First-principles data

| Formula | Symmetry | System | Functional | Remark | Result |
|---|---|---|---|---|---|
| Li$_8$SbS$_6$ | R$\bar{3}$ | - | r²SCAN shifted to the HSE06 gap | - | refractive index at 589 nm (across c) 2.55; refractive index at 589 nm (along c) 2.51 |
| Sr$_3$CaRu$_4$P$_4$ | I4mm | - | HSE06 | - | density of states within about 0.4 eV of the Fermi level 0.395 states/eV per atom |
| Cu(ClO$_4$)$_2$·8H$_2$O | P2$_1$/c | - | r²SCAN+rVV10 | - | energy above hull 46 meV/atom; cohesive energy 3.33 eV/atom; density 2.05 g/cm³ |
| MgHgTe$_2$ | R3m | - | r²SCAN+rVV10 | without LO-TO splitting | highest zone-center phonon 248 cm-1 |
| InAl$_3$As$_4$ | P3m1 | Si on the In site, sublattice concentration 1/4 | r²SCAN+D3(BJ) | - | theoretical widest gap near the Fermi level 1.222 eV; theoretical gap between filled and empty levels 0.000 eV |
| U$_2$TiC$_2$ | I4/mmm | - | r2SCAN | - | volume 16.6 Å³/atom |
| NbMo | - | slab cut parallel to the (110) plane, ~9 Å thick | vdW-DF-cx | - | work function 4.55 eV |
| Hg$_8$Se$_3$Te$_5$ | P3m1 | - | r2SCAN | - | lowest optical phonon at the zone centre (negative if imaginary) 11.70 cm⁻¹ |
| Y$_7$Ni$_5$In$_6$Ge$_3$ | P$\bar{6}$ | - | r2SCAN | - | shear modulus 47.8 GPa; Young's modulus 121 GPa; Poisson ratio 0.27; density 6.98 g/cm³; hydrostatic bulk modulus 87.8 GPa; universal anisotropy index 0.46 |
| Ba3Sr3Sb2N2 | P63/mmc | - | HSE06+SOC | - | undoped Seebeck coefficient (600 K) 184 μV/K; undoped Seebeck coefficient (900 K) 61 μV/K |
| Sn$_2$Sb$_2$Te$_5$ | P$\bar{3}$m1 | - | r²SCAN+rVV10 | - | elastic constant (C11) 69.8 GPa; elastic constant (C12) 24.9 GPa; elastic constant (C13) 20.0 GPa; elastic constant (C33) 33.8 GPa; elastic constant (C44) 21.4 GPa; elastic constant (C14) -11.0 GPa |
| In$_2$Al$_2$NAs$_3$ | Pmm2 | uniaxially strained by +2% along [001], zero transverse strain | GFN1-xTB (tight binding) | doubtful: it relaxed to a cell whose proportions differ from the given one's by over 8% | energy relative to the unstrained cell 1.189 meV/atom; uniaxial stress, positive in tension 0.930 GPa |
| Bi$_2$Te$_3$ (bismuth(III) telluride) | P$\bar{3}$m1 | temperature: 600, bands: hse06, doping: 19 | Boltzmann transport at a constant relaxation time (r²SCAN's bands fitted to HSE06's, with spin-orbit coupling) | - | Seebeck coefficient with 10¹⁹ holes per cm³ at 600 K from the bands alone 36 μV/K; conductivity mass with 10¹⁹ holes per cm³ at 600 K 0.44 mₑ; complexity factor with 10¹⁹ holes per cm³ at 600 K 3.0; peak power factor with holes at 600 K for 10 fs 18.2 μW/(cm K²); peak power factor with holes at 600 K for 10 fs along the best axis 25.9 μW/(cm K²); ratio of the best axis's peak power factor with holes at 600 K to the worst axis's at that doping 1.1 |
| KVTeO$_5$ | P2$_1$/c | - | r2SCAN | - | electron mass (at 9° from the normal to the ab plane) 2.2 m_e; electron mass (at 9° from a) 8.5 m_e; electron mass (along b) 21 m_e |
| Ca$_2$Mg(CO$_3$)$_3$ | P31c | T = 300 K | r2SCAN | - | median speed (heat carriers) 2.8 km/s |
| Ti$_3$Ca on an a-SiO$_2$ substrate | - | - | r2SCAN | a learned potential made the glass | effective work function 2.969 eV; work function of the parted electrode 2.640 eV; unrelaxed work of separation 2.644 J/m² |
| BaCaHgP2 | Cmc21 | - | r²SCAN+rVV10 | - | nearest neighbours (Hg–P) 2.60 Å; nearest neighbours (Ca–P) 2.87 Å; nearest neighbours (Ba–P) 3.19 Å |
| ZnAg$_2$Pt$_5$B$_2$ | P4/mbm, #127 | - | r2SCAN | - | states at the Fermi level per eV per atom of its element (Pt 5d) 0.24; states at the Fermi level per eV per atom of its element (Ag 4d) 0.059; states at the Fermi level per eV per atom of its element (Zn 3d) 0.011; states at the Fermi level per eV per atom of its element (B 2p) 0.27 |
| Sr$_3$ScSb$_3$ | P2$_1$/c | - | r²SCAN+SOC | - | r2SCAN gap with the coupling 1.32 eV |
| Mn$_5$Co$_6$Ga | Cmmm | - | r2SCAN | - | plasma frequency 2.84 eV; rms Fermi velocity 2.47 ×10⁵ m/s; resistivity times mean free path 17.0 ×10⁻¹⁶ Ω m²; lowest plasma frequency 2.70 eV; highest plasma frequency 3.07 eV; resistivity times mean free path along best axis 14.7 ×10⁻¹⁶ Ω m² |
| ZnMgSe$_2$ | Pmc2$_1$ | - | GLLB-SC | - | hole mass (harmonic mean over directions) 0.483 m_e |
| Cr$_3$C$_2$(001)/WC(10$\bar{1}$0) | - | - | r²SCAN+rVV10 | - | work of separation 5.91 J/m²; shortest distance across 1.87 Å; contact potential -0.844 eV |
| Ca$_2$Rh$_5$GeSi$_2$ | P4/mbm | - | r2SCAN | - | resistivity times mean free path along worst axis 55.8 ×10⁻¹⁶ Ω m² |
| Tl$_5$TaSe$_6$ | C2/m | - | r²SCAN+rVV10 | - | states at Fermi level with spin-orbit coupling 0.25 per eV per atom |